W2AlC [P63/mmc] / PET-OMat-S (machine-learned potential) / volume of the unit cell 108.0 Å³ / number of atoms in the cell 8
orthorhombic GaAlBSb3 [Imm2, #44] / GGA-PBEsol / volume of the unit cell (Z = 2) 300.0 Å³ / volume per atom 25.00 Å³
orthorhombic Pa2H2Te3 [Immm, #71] / r2SCAN meta-GGA / volume of the unit cell 321.4 Å³ / number of formula units Z 2
Fe6Ga5 [C2/m] / r2SCAN meta-GGA / volume of the unit cell (44 atoms) 579.0 Å³
rhombohedral Ca2NAt [R-3m, #166] / r2SCAN meta-GGA / volume of the unit cell (hexagonal axes, 12 atoms) 286.3 Å³
Sn [Pm-3m] / PET-OMAD-S (machine-learned potential) / volume of the unit cell (1 atom) 27.82 Å³
monoclinic Al4PAs3 [C2/m, #12] / r²SCAN+SOC / volume of the unit cell 282.2 Å³ / number of atoms in the cell 16
Cu2HgGeSe3S [Cm] / r2SCAN meta-GGA / volume of the unit cell 357.4 Å³ / number of atoms in the cell 16